First-principles data

HSE06 predicts that La6WO12 (R-3) has a calculated smallest direct band-gap energy E$_g$,dir of 4.75 eV, a ρ of 6.64 g/cm3 and a ΔE vs. competing phases of -7 meV atom⁻¹.
HSE06 predicts that Rb$_4$PoO (Cmcm, orthorhombic) has a calculated smallest direct band-gap energy E$_g$,dir of 1.86 eV, a calculated fundamental gap including spin–orbit effects of 1.68 eV and a calculated direct band gap with SOC of 1.80 eV.
HSE06 gives C$_{17}$H$_{15}$ClO$_5$ (P$\bar{1}$, triclinic) a calculated smallest direct band-gap energy E$_g$,dir of 3.25 eV and a calculated fundamental gap including spin–orbit effects of 3.25 eV.
HSE06 predicts that Li7TaO6 (R3) has a calculated smallest direct band-gap energy E$_g$,dir of 6.36 eV and a calculated fundamental gap including spin–orbit effects of 6.09 eV.
HSE06 gives C$_4$H$_{18}$Cl$_4$MnN$_8$O$_4$ (P2$_1$/c, monoclinic) a calculated smallest direct band-gap energy E$_g$,dir of 4.77 eV.
HSE06 predicts that C$_{10}$H$_{11}$CrNO$_2$ (P2$_1$/m, monoclinic) has a calculated smallest direct band-gap energy E$_g$,dir of 4.14 eV and a calculated fundamental gap including spin–orbit effects of 4.14 eV.
HSEsol predicts that Pd(IO$_3$)$_2$ (Pbca, orthorhombic) has a calculated smallest direct band-gap energy E$_g$,dir of 3.02 eV.
HSE06 gives GdSb$_2$O$_4$I (P4/mmm, tetragonal) a calculated smallest direct band-gap energy E$_g$,dir of 1.98 eV and a calculated fundamental gap including spin–orbit effects of 1.24 eV.
r²SCAN gives Na$_3$Am$_2$(BO$_3$)$_3$ (Amm2, orthorhombic) a calculated smallest direct band-gap energy E$_g$,dir of 0.44 eV and a calculated fundamental gap including spin–orbit effects of 0.27 eV.
HSE06 gives ZnHfF6 (Fm-3m) a calculated smallest direct band-gap energy E$_g$,dir of 9.19 eV, a calculated fundamental gap including spin–orbit effects of 8.57 eV and a calculated direct band gap with SOC of 9.18 eV.
r²SCAN+rVV10 gives Rb$_2$TlInCl$_6$ (P2$_1$/c, monoclinic) a calculated smallest direct band-gap energy E$_g$,dir of 3.64 eV and a calculated fundamental gap including spin–orbit effects of 3.15 eV.
HSE06 predicts that Cs2TeI2Cl4 (I4/mmm) has a calculated smallest direct band-gap energy E$_g$,dir of 2.45 eV, a calculated fundamental gap including spin–orbit effects of 2.08 eV and a calculated direct band gap with SOC of 2.27 eV.